{"formula": "ScSb15Br48", "sg": "Cm", "case": "(010) surface", "xc": "r²SCAN+rVV10", "surface energy [J/m²]": 0.2}
{"formula": "Li3GaF6", "sg": "C2/c", "xc": "DFT-r2SCAN", "electron density of states mass [m_e]": 0.73, "effective density of conduction states at 300 K [per cm³]": 1.6e+19, "distance to the next conduction band [eV]": 0.95, "hole mass [m_e]": 42, "hole density of states mass [m_e]": 18, "effective density of valence states at 300 K [per cm³]": 1.8e+21}